Simulation summary

Ti6Al2O (Fm-3m); r2SCAN meta-GGA; conventional cell volume 539.8 Å³; number of atoms in the cell 36
Sr4GeTe2 (I-42d); r2SCAN+rVV10; conventional cell volume (Z = 4) 948.9 Å³
ordered Ga0.875Al0.125Sb0.375As0.625 (Pm); PET-MAD-S 1.6 (machine-learned potential); conventional cell volume 399.9 Å³; number of atoms in the cell 16; volume per atom 24.99 Å³
intermetallic Nb2Ru (I4/mmm); DFT-LDA; conventional cell volume (Z = 2) 94.68 Å³; volume per atom 15.78 Å³
K6ZnS4 (P63mc); DFT (PBEsol); conventional cell volume (22 atoms) 618.1 Å³
cesium sodium cadmium sulfide (CsNaCdS2) (I-4m2); DFT (PBEsol); conventional cell volume (Z = 2) 270.2 Å³
silver iodide (AgI) (Cm); HSEsol; conventional cell volume 802.6 Å³; number of atoms in the cell 24
sodium gold oxide (NaAuO2) (C2/m); DFT (PBE); conventional cell volume 113.4 Å³; number of formula units Z 2
Cs2Hg3C22 (Cmmm); r2SCAN meta-GGA; conventional cell volume 764.1 Å³; number of formula units Z 2
vanadium molybdenum oxide (VMoO5) (P4/n); optB86b-vdW; conventional cell volume 186.9 Å³; number of atoms in the cell 14; volume per atom 13.35 Å³
cation-ordered rock-salt Li3NbO4; r2SCAN meta-GGA; conventional cell volume (Z = 8) 592.0 Å³; volume per atom 9.250 Å³
palladium platinum boride (Pd2PtB2) (C2); HSE06 hybrid DFT; conventional cell volume (Z = 4) 240.3 Å³
intermetallic Li2RhIn (F-43m); PW91; conventional cell volume 252.4 Å³; number of formula units Z 4
intermetallic MnPd3Pt3 (R-3); r2SCAN meta-GGA; conventional cell volume (hexagonal axes, Z = 6) 630.0 Å³
ordered ScTiSi0.5Ge0.5 (Imma); r2SCAN+SOC; conventional cell volume 439.3 Å³; number of atoms in the cell 24
SnGe2 (P6222); SCAN; conventional cell volume (9 atoms) 192.3 Å³
intermetallic Sc2Pd2HgAu (Amm2); rev-vdW-DF2; conventional cell volume 216.6 Å³; number of atoms in the cell 12
yttrium arsenide (YAs) (P-6m2); r2SCAN meta-GGA; conventional cell volume (Z = 1) 50.98 Å³; volume per atom 25.49 Å³
Zr2NiSi (Amm2); r2SCAN meta-GGA; conventional cell volume (Z = 2) 139.6 Å³
NiSbSe4 (P2/m); r2SCAN+rVV10; conventional cell volume 137.2 Å³; number of atoms in the cell 6; volume per atom 22.86 Å³
Cd3Si8C8 (P3m1); r2SCAN meta-GGA; conventional cell volume (Z = 4) 920.4 Å³
zirconium titanium niobium nitride (ZrTiNbN3) (P312); HISS; conventional cell volume 129.9 Å³; number of atoms in the cell 12
strontium aluminum sulfide (SrAl2S4) (I422); PET-MAD-S 1.6 (machine-learned potential); conventional cell volume (14 atoms) 330.5 Å³; volume per atom 23.61 Å³
GeSSe (P-3m1); DFT-LDA; conventional cell volume (6 atoms) 120.7 Å³; volume per atom 20.11 Å³